DFT results

PET-OMAD-S (machine-learned potential) gives epsilon-indium(III) sulfide a unit cell volume (hexagonal axes, Z = 6) of 659.5 Å³. DFT-r2SCAN gives MgSb2O6 [P42/mnm] a unit cell volume (Z = 2) of 201.8 Å³. r2SCAN+rVV10 predicts that HgGa2O4 (mercury gallium oxide) [Fd-3m] has a unit cell volume (Z = 8) of 651.3 Å³. DFT-PBEsol gives Ba2AlGaSi2H2 [Cm] a unit cell volume of 321.4 Å³, a number of formula units Z of 2 and a volume per atom of 20.09 Å³.